Calculations on Al2Ru2YB [P4/mmm, #123] with r2SCAN yield a maximum ρλ over the transport axes of 17.3 ×10⁻¹⁶ Ω m². Calculations on CrMnRbSe3 [P21/m, #11] with r²SCAN+rVV10 yield an electron effective mass mn* (density of states) of 8.3 m₀, an effective density of states in the conduction band at room temperature of 6e+20 per cm³, a splitting between the lowest CB and the next like-spin CB of 0.00 eV, a hole eff. mass of 0.82 m₀, a density of states effective mass of holes of 2.5 m₀ and an effective density of states in the valence band at room temperature of 1e+20 per cm³. Calculations on Au2CoLa5 [Pbam, #55] with r2SCAN yield a cell volume per atom of 29.1 Å3/atom. Calculations on Al2Rh3Ti [P-3m1, #164] with r2SCAN yield a density of 8.26 g/cm^3, a ΔE vs. competing phases of 24 meV per atom, an energy of cohesion of 5.78 eV/atom and a Fermi-level density of states of 0.63 per eV per atom. Calculations on FeRu2Si [P4/mmm, #123] with r2SCAN yield a wavelength of the reflectance dip of 420 nm and a reflectivity at the dip of 50 %. Calculations on holes in Cu2WSe4 [P-42m] with r²SCAN with spin–orbit coupling (remark: The undoped crystal's own electrons and holes change the coefficient by 10 μV/K or more up to 10¹⁸ per cm³ at 900 K, and the second set's often at heavier doping and lower temperature too. Those values hang on the gap, and on giving electrons and holes the same relaxation time. r2SCAN usually makes a gap too narrow. HSE06 gives these bands a gap of 1.59 eV) yield a Seebeck coefficient α for a doping density of 1e+18/cm³ at room temperature of 589 μV K⁻¹, a Seebeck coefficient α for a doping density of 1e+19/cm³ at room temperature of 392 μV K⁻¹, a Seebeck coefficient α for a doping density of 1e+20/cm³ at room temperature of 208 μV K⁻¹ and a Seebeck coefficient α for a doping density of 1e+21/cm³ at room temperature of 75 μV K⁻¹. Calculations on CsCo(SeO4)2 [P-1] with r²SCAN+U yield a zz component of the Cs electric-field-gradient tensor in its principal axis system of 6.10 ×10²¹ V/m², an EFG asymmetry (Cs) of 0.08, an absolute value of eQV_zz/h at the cesium nucleus of 0.506 MHz, a highest ν_NQR(Cs) of 0.108 MHz, a zz component of the Co electric-field-gradient tensor in its principal axis system of 21.4 ×10²¹ V/m² and an EFG asymmetry (Co) of 0.05. Calculations on Al2Pd8Sc [Immm, #71] with r2SCAN yield an absolute value of eQV_zz/h at the aluminum nucleus of 3.11 MHz and a highest ν_NQR(Al) of 0.874 MHz. With r2SCAN, we obtain for Ba2Au2Sn3 [Cmcm] a maximum ρλ over the transport axes of 47.4 ×10⁻¹⁶ Ω m². Calculations on Ge2S3 [Pnma, #62] with r²SCAN with spin–orbit coupling (remark: The undoped crystal's own electrons and holes change the coefficient by 10 μV/K or more up to 10¹⁹ per cm³ at 600 K and up to 10¹⁹ at 900 K, and the second set's often at heavier doping and lower temperature too. Those values, of which some even have their sign reversed, hang on the gap, and on giving electrons and holes the same relaxation time. r2SCAN usually makes a gap too narrow. HSE06 gives these bands a gap of 0.99 eV) yield a c-axis electrical conductivity per relaxation time σ/τ of the undoped material at room temperature of 7.9e-05 ×10¹⁸ per Ω m s, a c-axis electrical conductivity per relaxation time σ/τ of the undoped material at 600 K of 0.041 ×10¹⁸ per Ω m s and a c-axis electrical conductivity per relaxation time σ/τ of the undoped material at 900 K of 0.38 ×10¹⁸ per Ω m s. With r²SCAN+rVV10, we obtain for Cd4Te2SeS [I-42m, #121] a cell volume per atom of 30.4 Å3/atom. Calculations on a neutral Tc vacancy in TcSi [P213] (32-atom cell, Tc-rich) with OFR2 (remark: doubtful: it includes the strain energy of another functional's geometry) yield a formation energy E_f of 2.00 eV. With r2SCAN, we obtain for Ga3RhCa4 [Pmm2, #25] a lattice constant a of 4.274 Å, a length of lattice vector b of 4.287 Å, a unit-cell parameter c of 11.04 Å, a density of 3.880 g/cm^3 and a mean NN distance of 2.810 Å. With r2SCAN, we obtain for AlZn3Rh4 [P4/mmm, #123] a g(EF) of 0.36 per eV per atom. Calculations on La3SiN4F [Pnma] with r2SCAN yield a maximum polar-mode LO frequency ωLO of 899 1/cm. Calculations on Y3Sb2Se [P-3m1, #164] with r²SCAN+rVV10 yield a mean Bader charge on yttrium atoms of 1.73 e, a mean Bader charge on antimony atoms of -1.80 e and a mean Bader charge on selenium atoms of -1.59 e. With HSE06, we obtain for PbCsSbBr6 [P312, #149] a theoretical minimum direct band gap of 3.51 eV, a theoretical band gap with SOC of 3.15 eV and a theoretical spin-orbit-corrected direct band-gap energy of 3.17 eV. With HSE06, we obtain for BiLi4K2As [Pmm2, #25] a lowest Γ-point phonon frequency excluding acoustic modes (imaginary reported as negative) of 59.61 1/cm. With r²SCAN+U, we obtain for FeSrTeO6 [C2, #5] a CBM effective mass of 2.50 m₀. With r2SCAN, we obtain for Au4GeBi2 [P21/m] a Fermi-level DOS projected onto Au 5d orbitals (per eV per Au atom) of 0.087, a Fermi-level DOS projected onto Ge 4s orbitals (per eV per Ge atom) of 0.056, a Fermi-level DOS projected onto Ge 4p orbitals (per eV per Ge atom) of 0.45, a Fermi-level DOS projected onto Bi 6s orbitals (per eV per Bi atom) of 0.027 and a Fermi-level DOS projected onto Bi 6p orbitals (per eV per Bi atom) of 0.57. With r2SCAN, we obtain for Hf3NiRhAuAl3 [P-6] a Fermi-level DOS projected onto Hf 5d orbitals (per eV per Hf atom) of 0.32, a Fermi-level DOS projected onto Ni 3d orbitals (per eV per Ni atom) of 0.18, a Fermi-level DOS projected onto Rh 4d orbitals (per eV per Rh atom) of 0.19, a Fermi-level DOS projected onto Au 5d orbitals (per eV per Au atom) of 0.066 and a Fermi-level DOS projected onto Al 3p orbitals (per eV per Al atom) of 0.11. With r2SCAN, we obtain for PtMo6Ge [Pm-3, #200] a Re εr at 633 nm wavelength of 4.1 and an imaginary part of the dielectric function at 633 nm of 43. Calculations on Mo2NaK3O8 [C2/c, #15] with r2SCAN yield a zz component of the Na electric-field-gradient tensor in its principal axis system of -0.67 ×10²¹ V/m², an EFG asymmetry (Na) of 0.33, an absolute value of eQV_zz/h at the sodium nucleus of 1.70 MHz, a highest ν_NQR(Na) of 0.863 MHz, a zz component of the Mo electric-field-gradient tensor in its principal axis system of -5.21 ×10²¹ V/m² and an EFG asymmetry (Mo) of 0.97. With r²SCAN+rVV10, we obtain for Tl3AtBr2 [Immm] a VB1–VB2 splitting of 0.62 eV. Calculations on Mn4Be3Si3O12Se [P-43n, #218] with HSE06 yield a theoretical VBM–CBM gap of 4.54 eV. Calculations on an phosphorus atom replacing silicon at the interface between Ti(0001) and the 4H-SiC(0001) substrate (3.05×10¹⁴ per cm²) with HSE06 (remark: a lone dopant may differ; an idealized interface; the same calculation in r2SCAN failed its lab check on Si and Ge) yield an n-SBH shift relative to the undoped interface of -0.40 eV. Calculations on Sn4NiPd [R-3m, #166] (on the lattice of CoNiSn4) with PET-OMat-S (machine-learned potential) yield a lowest Γ-point phonon frequency excluding acoustic modes (imaginary reported as negative) of 46.77 1/cm. With r2SCAN, we obtain for Pd2MnSc [P4/mmm, #123] a maximum on-site magnetic moment of 4.07 Bohr magnetons, a saturation magnetization of 0.00 T, a Fermi-level spin polarization magnitude of 0.00 % and an energy advantage of parallel spin alignment over the best alternative arrangement of -11 meV per magnetic atom. With r²SCAN+U shifted to the HSE06 gap, we obtain for FeCoNiF6 [P42nm, #102] a photon energy hν at the 1 per micron onset of direct absorption of 4.01 eV, a theoretical absorption onset energy minus bandgap of 0.41 eV, a photon energy hν at the 10 per micron onset of direct absorption of 6.16 eV, a coefficient of direct absorption for 589 nm light of 0.00 per μm and an ideal solar cell efficiency η (thickness L = 0.5 μm, direct absorption) of 0.1 %. Calculations on MnH12TeO9 [R3] (at 3 GPa) with r2SCAN yield a magnetic moment per atom of 0.22 μB/atom. Calculations on ScTaRu [I4/mmm] with r2SCAN yield a distance between the nearest tantalum and ruthenium atoms of 2.69 Å and a distance between the nearest scandium and ruthenium atoms of 2.79 Å. Calculations on PtMgSr3O6 [R-3c, #167] (at 600 K) with r2SCAN yield a phonon frequency below which 50% of the heat is carried of 71 1/cm and a phonon frequency below which 90% of the heat is carried of 197 1/cm.